{"formula": "Cs2MnCl4", "sg": "P21/m", "xc": "r2SCAN+U+rVV10", "n-type DOS effective mass [m_0]": 0.59, "conduction band effective density of states N_c at 300 K [cm⁻³]": 1.1e+19, "CB1–CB2 separation within the CBM spin channel [eV]": 0.09, "hole mass [m_0]": 2.2, "hole DOS mass m_dh [m_0]": 6.5, "effective density of states in the valence band at 300 K [cm⁻³]": 4.2e+20}